{"formula": "tetragonal MoAgZn2", "sg": "P4/mmm", "xc": "r2SCAN", "unscreened plasma energy of free electrons [eV]": 5.94, "least unscreened plasma energy over polarisations [eV]": 5.33, "lowest plasmon [eV]": 14.72, "sunlight absorbed by an opaque piece [%]": 39, "daylight through a 10 nm film [%]": 19, "width of hyperbolic range [eV]": 0.00}
{"formula": "cubic MgIn5O8", "sg": "F-43m", "xc": "r2SCAN", "resistivity at 300 K of a square wire 8 nm wide in r2SCAN, with any correction for spin-orbit coupling [μΩ cm]": 79.9, "Drude lifetime of the electrons at 300 K in r2SCAN, with any correction for spin-orbit coupling [fs]": 13.8, "phonon-limited resistivity at 77 K by Ziman's formula in r2SCAN, with any correction for spin-orbit coupling [μΩ cm]": 2.01, "plasma energy in r2SCAN, with any correction for spin-orbit coupling [eV]": 2.89, "rise of the phonon-limited resistivity with temperature at 300 K [% per K]": 0.462, "ratio of the highest to the lowest resistivity by direction in r2SCAN, with any correction for spin-orbit coupling": 1.00}
{"formula": "hexagonal BaIrO3", "sg": "P63mc", "xc": "r2SCAN", "states at Fermi level with spin-orbit coupling [per eV per atom]": 0.46}
{"formula": "cubic Laves phase TbMn2", "xc": "r2SCAN", "reflectance (450 nm) [%]": 49, "reflectance (550 nm) [%]": 49, "reflectance (633 nm) [%]": 54, "reflectance (650 nm) [%]": 55}
{"formula": "cubic Ta2WOs (111) surface", "sg": "Fm-3m", "xc": "r2SCAN", "surface energy [J/m²]": 3.7}
{"formula": "Pb3(AsO4)2", "sg": "P21/c", "xc": "r2SCAN", "theoretical least direct gap [eV]": 3.95, "theoretical band gap with spin-orbit coupling [eV]": 3.64}
{"formula": "orthorhombic Y2ZrRhPt2Zn3", "sg": "Amm2", "xc": "r2SCAN", "mean Bader basin volume (Y) [Å³]": 14.8, "mean Bader basin volume (Zr) [Å³]": 14.2, "mean Bader basin volume (Rh) [Å³]": 21.9, "mean Bader basin volume (Pt) [Å³]": 27.3, "mean Bader basin volume (Zn) [Å³]": 15.9}
{"formula": "Rb2HgSe2", "sg": "Ibam", "xc": "r²SCAN+rVV10", "theoretical least direct gap [eV]": 1.72, "theoretical band gap with spin-orbit coupling [eV]": 1.63}